Calculated properties

When La₂Co₂Ni₁₅ (R3̄m) is calculated with r2SCAN meta-GGA, the net spin moment is 0.6 Bohr magnetons per atom.
When CrGa₂Se₄ (P3̄m1) is calculated with TM, the net spin moment is 0.5 Bohr magnetons per atom.
When TaFeSi (Pnma) is calculated with r2SCAN+rVV10, the net spin moment is 0.0 Bohr magnetons per atom.
When CsInB₂N₂ (P6₃/mmc) is calculated with r2SCAN meta-GGA, the net spin moment is 0.0 Bohr magnetons per atom.
When Fe₃N₂ (I4/mmm) (FM) is calculated with MS-B86bl, the net spin moment is 1.6 Bohr magnetons per atom.
When Bi₂MgMnSe₄Br₂ (C2/m) is calculated with r2SCAN+rVV10, the net spin moment is 0.0 Bohr magnetons per atom.
We ran DFT (PBEsol) on HfZrAlSi (Amm2) and found that its net spin moment is 0.0 Bohr magnetons per atom.
When Sc₂TaFe₂ (Cmmm) is calculated with r2SCAN meta-GGA, the net spin moment is 0.0 Bohr magnetons per atom.
We ran r2SCAN meta-GGA on Mg3Ru2In5 (Cmme) and found that its net spin moment is 0.0 Bohr magnetons per atom.
We ran HSE06 hybrid DFT on La₃Mn₂O₇ (I4/mmm) and found that its net spin moment is 0.7 Bohr magnetons per atom.
When CrAu₄ (C2/m) is calculated with HSE06 hybrid DFT, the net spin moment is 0.0 Bohr magnetons per atom.
We ran EV93 on BeMn₃Te₄ (P4̄m2) (same cell size and shape as BeZn₃Te₄) and found that its net spin moment is 1.9 Bohr magnetons per atom.